compound  symmetry  method  absorption of a small sphere in water (400 to 700 nm) [μm²/μm³]  absorption of a small sphere in water (700 to 1350 nm) [μm²/μm³]
BaPdAgSn2  P4/nmm  r2SCAN  33  6.0
Hf4Pd15In  P4/mmm  r2SCAN  7.5  2.1
PaHBr2  R3m  r²SCAN+rVV10  4.3  14
KNpS3  Pm-3m  r²SCAN+rVV10  14  9.4